Simulation summary

Formula & Symmetry & Method & Remark & Result \\
\hline
SnBrF & Pnma, orthorhombic & vdW-DF-cx & - & volume of the unit cell (12 atoms) 284.8 Å³; volume per atom 23.73 Å³ \\
Te$_3$SeO$_8$ & Pm, monoclinic & r2SCAN+D3(BJ) & - & unit-cell volume (Z = 1) 178.6 Å³ \\
Ac$_5$Np$_2$S$_{12}$ & C2/m, monoclinic & r2SCAN+rVV10 & - & cell volume V 1122 Å³; number of atoms in the cell 38; volume per atom 29.52 Å³ \\
GeRu$_2$O$_5$ & Pmn2$_1$, orthorhombic & r2SCAN & - & volume of the conventional unit cell 819.2 Å³; number of formula units Z 10; volume per atom 10.24 Å³ \\
Hf$_2$PdSi$_2$ & Immm, orthorhombic & PBEsol & - & unit cell volume 162.3 Å³; number of atoms in the cell 10 \\
ordered AlSb$_{0.5}$As$_{0.5}$ & I$\bar{4}$2d, tetragonal & r2SCAN+rVV10 & - & cell volume (16 atoms) 412.2 Å³ \\
FePt$_2$ & P$\bar{6}$2m, hexagonal & EAM (force field) & - & cell volume V 119.6 Å³; number of formula units Z 3 \\
CrB-type VB & Cmcm & LDA & - & unit cell volume 69.29 Å³; number of formula units Z 4 \\
Ti$_2$Ru$_5$Ir & Amm2, orthorhombic & r2SCAN & - & volume of the unit cell (Z = 2) 224.9 Å³ \\
Nb$_2$Rh$_2$BiSb & P$\bar{4}$m2, tetragonal & r2SCAN-L & doubtful & unit cell volume 123.2 Å³; number of atoms in the cell 6 \\
Ta5NbC2As2 & Amm2 & PET-OMat-S (machine-learned potential) & - & volume of the unit cell (20 atoms) 298.4 Å³; volume per atom 14.92 Å³ \\
TiCoCu$_2$ & P4/mmm, tetragonal & PBEsol & - & cell volume V (Z = 1) 47.68 Å³ \\
Au$_2$Zn & Cmcm, orthorhombic & r2SCAN & - & cell volume (12 atoms) 196.0 Å³; volume per atom 16.33 Å³ \\
Ba & Fm-3m & PBEsol & - & conventional cell volume (4 atoms) 232.8 Å³; volume per atom 58.20 Å³ \\
SbTe$_5$ & P2/m, monoclinic & r2SCAN+rVV10 & - & unit-cell volume 190.1 Å³; number of formula units Z 1 \\
InPd2Ce & P63/mmc & PET-OMat-S (machine-learned potential) & - & unit-cell volume (Z = 2) 171.3 Å³ \\
Ge$_2$SSe & R$\bar{3}$m, rhombohedral & PBEsol & - & unit cell volume (hexagonal axes) 243.0 Å³; number of formula units Z 3 \\
Cu$_4$ZnHgGe$_2$S$_2$Se$_6$ & Cm, monoclinic & SevenNet-l3i5+D3(BJ) (machine-learned potential) & - & unit cell volume 685.6 Å³; number of formula units Z 2; volume per atom 21.42 Å³ \\
triclinic Ag$_2$Mo$_2$O$_7$ & - & r2SCAN & - & conventional cell volume 297.2 Å³; number of formula units Z 2 \\
Cu$_3$Sb$_4$O$_6$F$_6$ & I23, cubic & PBE & - & cell volume 562.8 Å³; number of formula units Z 2 \\
CoNiCu & I4mm, tetragonal & AM05 & - & unit cell volume (Z = 2) 64.04 Å³; volume per atom 10.67 Å³ \\
OsB & P-6m2 & r2SCAN & - & cell volume V (Z = 1) 20.62 Å³ \\
Hf$_2$Si & I4/mcm, tetragonal & r2SCAN & - & cell volume V 222.4 Å³; number of formula units Z 4 \\
Au$_2$SbAsTe$_2$ & Cc, monoclinic & r2SCAN+rVV10 & - & unit cell volume 624.7 Å³; number of formula units Z 4; volume per atom 26.03 Å³ \\